Simulation summary

Compound, Space group, Case, Method, Result
monoclinic strontium aluminum fluoride (SrAlF₅), "P2₁/c, no. 14", "H interstitial (Hᵢ), under the most favorable growth conditions for the defect", r2SCAN with HSE06 band edges, ΔE_f(q = +1) with the Fermi energy at the VBM -3.56 eV; ΔE_f(q = -1) with the Fermi energy at the VBM 9.38 eV
hexagonal Ti₂V₂SnC₃, "P6₃/mmc, no. 194", -, r2SCAN meta-GGA, mass density 6.20 g/cc; cohesive energy (E_coh) 6.30 eV atom⁻¹; density of states at the Fermi energy 0.534 per eV per atom